Calculated properties

ruthenium monoboride (P6_3/mmc); DFT (r2SCAN); density: 9.22 g/cm³; energy above competing phases: 172 meV/atom; cohesive energy: 6.43 eV/atom; states at Fermi level: 0.68 per eV per atom
Cd2ZrO4 (Pbam); DFT (r2SCAN); static permittivity: 27.5
Mg8ZnGa2 (C2/m), (001) facet, Mg termination above Ga; DFT (r2SCAN); tensile surface stress averaged over directions: 1.0 N/m
boron nitride, F diffusing interstitially, zinc-blende, 1- charge state; CCSD(T) embedded in RPA+ (remark: r2SCAN's barrier changed by -0.42 eV from the smaller supercell to the larger, so it may not be converged in the cell's size; r2SCAN's value in the smaller cell, where this and the later corrections are taken, differs from the larger cell's by 0.39 eV; this method missed its lab check); migration barrier (in all three dimensions): 1.15 eV
Lu2Au (Pnma); DFT (r2SCAN); elastic constant (C11): 106 GPa; elastic constant (C12): 53.1 GPa; elastic constant (C13): 62.4 GPa; elastic constant (C22): 130 GPa; elastic constant (C23): 60.3 GPa; elastic constant (C33): 140 GPa
YCu6O8 (Fm-3m), dilute Ca impurity; DFT (r2SCAN) (remark: it replaces Y); heat of solution at saturation: 0.65 eV; change of volume: -4.3 Å³ per solute atom
BaLaSbO5 (P2_1/c); DFT (r2SCAN); density: 6.23 g/cm³; energy above competing phases: 62 meV/atom; cohesive energy: 5.54 eV/atom
Ba3MnN4 (Pbca); DFT (r2SCAN); electrons per atom (filled shells, Ba 5p): 5.9; band centre from the Fermi level (filled shells, Ba 5p): -13.40 eV; electrons per atom (filled shells, Mn 3d): 5.0; band centre from the Fermi level (filled shells, Mn 3d): -4.58 eV; electrons per atom (filled shells, N 2p): 4.3; band centre from the Fermi level (filled shells, N 2p): -3.20 eV
cubic strontium fluoride (110) on a cubic iridium triphosphide (110) substrate; r2SCAN+rVV10; work of separation: 0.734 J/m²; shortest distance across: 2.22 Å; interface dipole: -1.71 eV
Rb3Np2PuSe6 (C2/m); r2SCAN+rVV10; site moments (Np): 3.74 μB; site moments (Pu): 4.88 μB
EuSnI4 (C2/m); r2SCAN+rVV10 shifted to the HSE06 gap; calculated onset above band gap: 0.64 eV; onset of direct absorption at 10 per μm: 4.89 eV; direct absorption at 589 nm: 0.00 per μm; efficiency of an ideal solar cell 0.5 μm thick by direct absorption: 5.7 %
Ir2Al2Ge (P-3m1); hybrid DFT (HSE06); lowest optical phonon at the zone centre (negative if imaginary): 124.1 cm⁻¹
TaReP2 (P-6m2); DFT (r2SCAN); bulk modulus: 235 GPa
Cr2Co3Ni3 (Pmmm); DFT (r2SCAN); magnetisation: 0.17 T; spin polarisation at Fermi level: 92 %
cubic indium antimonide (110) on a tetragonal zinc tin phosphide (110) substrate; r2SCAN+rVV10; work of separation: 0.834 J/m²; shortest distance across: 2.54 Å; interface dipole: -0.618 eV
Sr3Ag2Mg2P4 (P-3m1), +1% (10-10) biaxial strain; DFT (r2SCAN); lowest optical phonon at the zone centre (negative if imaginary): 54.45 cm⁻¹